crystal	symmetry	method	electrons per atom (filled shells, Ge 4s)	band centre from the Fermi level (filled shells, Ge 4s) [eV]	electrons per atom (filled shells, Ge 4p)	band centre from the Fermi level (filled shells, Ge 4p) [eV]
trigonal YRhPt2Ge2	P-3m1	r²SCAN	1.4	-9.75	2.9	-4.29